First-principles data

| Crystal | Space group | Functional | Result |
|---|---|---|---|
| Ca3Se2S | Immm | r²SCAN with spin–orbit coupling | ΔSO 0.32 eV; valence-band spin splitting 0.00 meV; spin-splitting coefficient αVB 0.00 eV Å; CB spin splitting 0.00 meV; spin-splitting parameter α of the conduction band 0.00 eV Å |
| tetragonal ordered Mg0.25Zn0.75Te | #121 | r²SCAN with spin–orbit coupling | ΔSO 0.85 eV; valence-band spin splitting 0.00 meV; CB spin splitting 0.00 meV; spin-splitting parameter α of the conduction band 0.06 eV Å |
| cubic strontium zirconium fluoride (SrZrF6) | #225 | r²SCAN with spin–orbit coupling | ΔSO 0.031 eV; valence-band spin splitting 0.00 meV; spin-splitting coefficient αVB 0.00 eV Å; conduction-band split-off energy 0.10 eV; CB spin splitting 0.00 meV |
| cubic francium cobalt hydride (Fr3CoH6) | #225 | r²SCAN with spin–orbit coupling | ΔSO 0.054 eV; valence-band spin splitting 0.00 meV; spin-splitting coefficient αVB 0.00 eV Å; CB spin splitting 0.00 meV; spin-splitting parameter α of the conduction band 0.00 eV Å |